Simulation summary

With r²SCAN, we obtain for the Ni-Pd-Pt compound Ni5Pd2Pt5 (C2/m) a DOS at EF with SOC of 1.11 per eV per atom.

Calculations on the U-Co compound UCo5 (R-3m) with r²SCAN yield a ratio of absorption cross-section to particle volume for a small sphere suspended in water at wavelengths of 400 to 700 nm of 11 μm²/μm³ and a ratio of absorption cross-section to particle volume for a small sphere suspended in water at wavelengths of 700 to 1350 nm of 3.5 μm²/μm³.

With HSE06, we obtain for KTl3F6 (I4/m) a computed electronic band gap of 4.51 eV.

Calculations on indium telluride (In4Te3) (Pnnm) with HSE06 + spin-orbit coupling yield a ratio of electrical conductivity to relaxation time at 300 K without doping of 0.00022 ×10¹⁸ per Ω m s, a ratio of electrical conductivity to relaxation time at 600 K without doping of 0.038 ×10¹⁸ per Ω m s and a ratio of electrical conductivity to relaxation time at 900 K without doping of 0.30 ×10¹⁸ per Ω m s.

With r²SCAN+rVV10 shifted to the HSE06 gap, we obtain for Cs3As2Cl9 (P-3m1) a direct absorption onset at α = 1 μm⁻¹ of 3.24 eV, a computed onset energy in excess of the band gap Eg of 0.04 eV, a direct absorption onset at α = 10 μm⁻¹ of 3.52 eV, a linear absorption coefficient (direct transitions, 589 nm) of 0.00 per μm and a theoretical maximum power conversion efficiency of a 0.5 μm thick solar cell from direct absorption of 2.5 %.

Calculations on terbium rhodium silicide (TbRhSi3) (I4mm) with r²SCAN + spin-orbit coupling (remark: The undoped crystal's own electrons and holes change the coefficient by 10 μV/K or more up to 10²¹ per cm³ at 300 K, up to 10²¹ at 600 K and up to 10²¹ at 900 K, and the second set's often at heavier doping and lower temperature too. Those values hang on the overlap, and on giving electrons and holes the same relaxation time. In the DFT code and without spin-orbit coupling, HSE06 gives these bands no gap) yield a thermopower S (undoped, a direction, 300 K) of 2 μV/K, a thermopower S (undoped, a direction, 600 K) of 2 μV/K, a thermopower S (undoped, a direction, 900 K) of 1 μV/K, a Seebeck coefficient along c at zero doping and T = 300 K of 6 μV/K, a Seebeck coefficient along c at zero doping and T = 600 K of 12 μV/K and a Seebeck coefficient along c at zero doping and T = 900 K of 17 μV/K.

With r²SCAN, we obtain for the Zr-Pt compound ZrPt2 (Pnma) a free-carrier plasma frequency of 2.19 eV, a vF,rms of 3.29 ×10⁵ m/s, a ρλ of 41.0 ×10⁻¹⁶ Ω m², a minimum plasma frequency of 2.11 eV, an ωp,max of 2.26 eV and a ρλ product along the best axis of 39.4 ×10⁻¹⁶ Ω m².

Calculations on the (100) surface plane of Ti-Pt compound Ti2Pt (I4/mmm) (thickness t = 7.8 Å) with r²SCAN+SOC yield a work function φ of 3.70 eV.

With r²SCAN, we obtain for Ca6In2O (Fm-3m) a free-carrier plasma frequency of 2.81 eV, a vF,rms of 4.14 ×10⁵ m/s, a ρλ of 29.3 ×10⁻¹⁶ Ω m² and a transport spin polarization of -60 %.

Calculations on the Nb-Fe-Ru-Pt compound NbFeRuPt (Pmmm) with r²SCAN yield a Nb-4d N(EF) per eV per Nb atom of 0.33, a Fe-3d N(EF) per eV per Fe atom of 0.69, a Ru-4d N(EF) per eV per Ru atom of 0.42 and a Pt-5d N(EF) per eV per Pt atom of 0.17.

With r²SCAN+rVV10, we obtain for the K-Li-In-Bi compound K2LiInBi2 (Ibam) (300 K) a κph of 1.3 W/m·K, a κL (isotopically pure) of 1.3 W/m·K, a lattice thermal conductivity including grain-boundary scattering (100 nm grains) of 0.87 W/m·K, a lattice heat diffusivity of 1.0 mm²/s, a CV of 1.21 MJ/(m³ K) and a heat-capacity-weighted anharmonic phonon linewidth as a percentage of frequency of 2.5.

Calculations on a N substitutional on S (NS) in La3CuO2S3 (Pnma) (4c site (0.09, 0.25, 0.43)) with DD-RSH-CAM yield an acceptor ionization energy (0/-) of 0.79 eV and an acceptor level (0/-) below Ec of 1.36 eV.

With r²SCAN, we obtain for SrAl2HfO6 (P-6m2) an E_form of -2.43 eV/atom.

Calculations on heterosite FePO4 with r²SCAN+U and HSE06 yield a maximum polar-mode LO frequency ωLO of 1242 cm-1.

With vdW-DF-cx, we obtain for yttrium copper oxide (YCuO3) (Pm-3m) (remark: doubtful: it includes the strain energy of another functional's geometry) an E_form of -2.03 eV/atom.

With HSE06, we obtain for BaSrLaBiO6 (P-1) a computed direct band gap of 3.97 eV, a computed Eg^SOC of 3.65 eV, a density ρ of 6.79 g cm⁻³ and an E_compound − E_competing phases of 10 meV per atom.

Calculations on the (110) surface plane of Sc-Pt-In compound Sc5PtIn4 (P4/mmm) (thickness t = 9.2 Å) with HSE12s yield an electronic DOS in a window of about ±0.2 eV centered on the Fermi energy of 0.445 states/eV per atom.

Calculations on potassium copper fluoride (K2CuF4) (Cmce) with r²SCAN yield a μ_Cu of 0.76 μB.

With r²SCAN, we obtain for calcium gold indium silicide (Ca3AuIn3Si2) (P-62m) a cell volume per atom of 23.1 Å^3/atom.

Calculations on SrB2S4 (P21/c) with r²SCAN yield a Pugh's ratio B/G of 1.83, a longitudinal acoustic velocity of 5.45 km s⁻¹, a sound velocity vT (shear mode) of 3.06 km s⁻¹, an average sound speed v_avg of 3.41 km s⁻¹, a Debye temperature θD of 380 K and an amorphous limit of the lattice thermal conductivity of 0.90 W/m·K.

With r²SCAN, we obtain for BaSiO3 (P-1) a C44 of 18.0 GPa, a C55 of 15.5 GPa, a C66 of 29.1 GPa, a C14 of -3.4 GPa, a C15 of 2.0 GPa and a C16 of -11.8 GPa.

Calculations on electrons in Cu2ZnSnS4 (P-42c) with r²SCAN + spin-orbit coupling (remark: The undoped crystal's own electrons and holes change the coefficient by 10 μV/K or more up to 10¹⁸ per cm³ at 600 K and up to 10¹⁹ at 900 K, and the second set's often at heavier doping and lower temperature too. Those values hang on the gap, and on giving electrons and holes the same relaxation time. r2SCAN usually makes a gap too narrow. HSE06 gives these bands a gap of 1.28 eV) yield an absolute Seebeck coefficient S(T = 900 K) at doping level N = 1e+18 cm⁻³ of -194 μV/K, an absolute Seebeck coefficient S(T = 900 K) at doping level N = 1e+19 cm⁻³ of -220 μV/K and an absolute Seebeck coefficient S(T = 900 K) at doping level N = 1e+20 cm⁻³ of -136 μV/K.

With HSE06, we obtain for lanthanum ruthenium telluride (La4RuTe3) (P2/c) a computed Eg^SOC of 0.00 eV.

With r²SCAN, we obtain for Mg4WTe3O16 (C2) a cell volume per atom of 10.9 Å^3/atom.